{"formula": "AsO7P2", "sg": "P1", "xc": "r²SCAN", "remark": "signs depend on the cell's orientation", "second-harmonic coefficient (d13) [pm/V]": -4.19, "second-harmonic coefficient (d11) [pm/V]": -2.05, "second-harmonic coefficient (d31) [pm/V]": 1.60, "second-harmonic coefficient (d12) [pm/V]": -1.12, "second-harmonic coefficient (d23) [pm/V]": -1.07, "second-harmonic coefficient (d16) [pm/V]": -0.81}
{"formula": "Br2Cs2GeI2", "sg": "I4/mmm", "xc": "r²SCAN+rVV10", "electron mass (in the ab plane) [m_e]": 0.12, "electron mass (along c) [m_e]": 50}
{"formula": "Nb5Pt3", "sg": "Cmmm", "xc": "r²SCAN", "width of hyperbolic range [eV]": 0.00, "mean interband ε2 from 800 to 2500 nm": 65}
{"formula": "ScZr3", "sg": "P6_3/mmc", "xc": "DFT-LDA", "shear modulus [GPa]": 44, "Young's modulus [GPa]": 115}
{"formula": "Pt3Sn4U3", "sg": "I-43d", "xc": "r²SCAN", "mean Bader charge (U) [e]": 1.57, "mean Bader charge (Pt) [e]": -1.59, "mean Bader charge (Sn) [e]": 0.01}
{"formula": "AsAtMnO2", "sg": "P2_1/m", "xc": "r²SCAN", "formation energy [eV/atom]": -1.11}
{"formula": "CdO6Ti2Zn", "sg": "R3", "case": "m/n superlattice, m = 2, n = 2", "xc": "HSE", "formation energy [eV/atom]": -2.45}
{"formula": "Ge2O3", "sg": "R-3", "xc": "DFT-LDA", "lowest optical phonon at the zone centre (negative if imaginary) [cm⁻¹]": 146.1}
{"formula": "α-Bi2Mg3", "xc": "r²SCAN + spin-orbit coupling", "remark": "The undoped crystal's own electrons and holes change the coefficient by 10 μV/K or more up to 10²⁰ per cm³ at 300 K, up to 10²⁰ at 600 K and up to 10²⁰ at 900 K, and the second set's often at heavier doping and lower temperature too. Those values, of which some even have their sign reversed, hang on the overlap, and on giving electrons and holes the same relaxation time. r2SCAN can close a real gap. HSE06 gives these bands no gap", "undoped conductivity over relaxation time (300 K) [×10¹⁸ per Ω m s]": 14, "undoped conductivity over relaxation time (600 K) [×10¹⁸ per Ω m s]": 17, "undoped conductivity over relaxation time (900 K) [×10¹⁸ per Ω m s]": 22}
{"formula": "Be2CdMgS4", "sg": "P2_1", "xc": "r²SCAN", "magnetic moment [μB/atom]": 0.00}
{"formula": "stannite-type Cu2S4SnZn", "case": "Sb-for-Sn substitution, in the growth environment that most promotes this defect", "xc": "r²SCAN with HSE06 band edges", "formation energy with Fermi level at valence band top (charge +1) [eV]": 0.37, "formation energy with Fermi level at valence band top (charge 0) [eV]": 0.98, "formation energy with Fermi level at valence band top (charge -1) [eV]": 2.11}
{"formula": "La2YRhPd2Sn3", "sg": "Amm2", "xc": "r²SCAN", "permittivity at 633 nm (ε1)": 4.9, "permittivity at 633 nm (ε2)": 20}
{"formula": "Hf4Si3AsTe4", "sg": "P21/m", "case": "(001) surface", "xc": "r²SCAN", "surface energy [J/m2]": 0.06}
{"formula": "beta-CrO4P", "xc": "r²SCAN+U", "mean on site force constant (Cr) [N/m]": 353, "mean on site force constant (P) [N/m]": 990, "mean on site force constant (O) [N/m]": 366}
{"formula": "CuMgP2Y", "sg": "P3m1", "xc": "r²SCAN", "highest phonon frequency [cm-1]": 411, "highest longitudinal phonon frequency at gamma [cm-1]": 407, "mean phonon frequency [cm-1]": 211, "Debye temperature of the mean phonon frequency [K]": 405, "widest phonon gap [cm-1]": 0, "zero point energy [meV/atom]": 39.3}
{"formula": "BaMg2Sb2", "sg": "P-3m1", "xc": "r²SCAN+rVV10", "energy above hull [meV/atom]": 0.0, "cohesive energy [eV/atom]": 3.25, "density [g/cm³]": 4.44, "formation energy with spin-orbit coupling [eV/atom]": -0.958, "measured": "density 4.47 g/cm³ (Al2CaSi2 type, X-ray density)"}